Q: What does DFT (r2SCAN) give for LaRh3B2 [P6/mmm]?
A: The thermal expansion coefficient along the a axis at 300 K is 3.9 10⁻⁶/K, the thermal expansion coefficient along the b axis at 300 K is 3.9 10⁻⁶/K and the linear thermal expansion coefficient along the c axis at 300 K is 24.0 10⁻⁶/K.

Task: estimate the DFT (r2SCAN) result for La2MgAu3Al4 [P-4m2].
Answer: bulk resistivity times mean free path along the axis where the product is largest 22.4 ×10⁻¹⁶ Ω m²

Q: What does r²SCAN+U give for cobalt metavanadate (CoV2O6) [Amm2]?
A: The E_above_hull is 84 meV/atom and the theoretical density is 3.19 g/cm³.

Q: What does r²SCAN with HSE06 band edges give for TiRe on AlGaN2(000-1) (remark: this method failed its lab check)?
A: The Schottky barrier to the conduction band is 1.53 eV and the Schottky barrier to the valence band is 2.65 eV.